DFT results

formula, symmetry, theory, remark, bulk/shear modulus ratio, speed of sound (longitudinal) [km/s], transverse speed of sound [km/s], mean sound speed [km/s], Debye temperature TD [K], glass limit of κ_lat [W/(m·K)]
tetragonal Sn3PtMg4, P4/mmm, r2SCAN meta-GGA, "metallic, and in good metals electrons carry most of the heat", 4.71, 3.43, 1.40, 1.58, 170, 0.45
monoclinic Al2BaTeO6, C2/c, r2SCAN meta-GGA, -, 1.62, 5.12, 2.98, 3.31, 400, 1.0
orthorhombic Al5Rh3La2, Ibam, r2SCAN meta-GGA, "metallic, and in good metals electrons carry most of the heat", 2.81, 5.05, 2.48, 2.78, 310, 0.78
rhombohedral Al2Zn3Se6, R3, r2SCAN meta-GGA, -, 1.78, 4.21, 2.39, 2.65, 274, 0.60
monoclinic Mo2KO2Cl7, C2/c, r²SCAN+U+rVV10, -, 2.54, 2.75, 1.40, 1.57, 160, 0.36
orthorhombic AlInS3, Cmc21, r²SCAN+rVV10, -, 2.14, 4.46, 2.40, 2.68, 289, 0.68
monoclinic Fe4TmBaO7, P21, r²SCAN+U, -, 3.08, 5.38, 2.56, 2.88, 358, 1.0
orthorhombic GaIr3La3, Cmcm, r2SCAN meta-GGA, "metallic, and in good metals electrons carry most of the heat", 5.64, 3.40, 1.29, 1.46, 154, 0.41
orthorhombic AlMgF5, Immm, r2SCAN meta-GGA, -, 2.13, 7.62, 4.10, 4.57, 607, 1.7
monoclinic ordered Cd0.5Zn0.5O, P21, r2SCAN meta-GGA, -, 3.89, 4.20, 1.84, 2.08, 266, 0.81
monoclinic TiMn3Mg2S8, C2/m, r2SCAN meta-GGA, "metallic, and in good metals electrons carry most of the heat", 3.81, 5.56, 2.45, 2.77, 305, 0.80
monoclinic Au2Pd2Ta, C2/m, r2SCAN meta-GGA, "metallic, and in good metals electrons carry most of the heat", 2.72, 4.34, 2.16, 2.42, 285, 0.76
hexagonal MnVB, P-62m, r2SCAN meta-GGA, "metallic, and in good metals electrons carry most of the heat", 1.40, 9.29, 5.62, 6.22, 876, 2.6
Mg4Ag3Au, R-3m, r2SCAN meta-GGA, "metallic, and in good metals electrons carry most of the heat", 2.29, 4.09, 2.15, 2.40, 274, 0.68
rhombohedral K2Mn3H4P4O12, R-3m, r²SCAN+U, -, 2.45, 5.97, 3.07, 3.44, 446, 1.3
trigonal Ga2PtNi3Y2, P3m1, r2SCAN meta-GGA, "metallic, and in good metals electrons carry most of the heat", 2.38, 4.36, 2.26, 2.53, 293, 0.75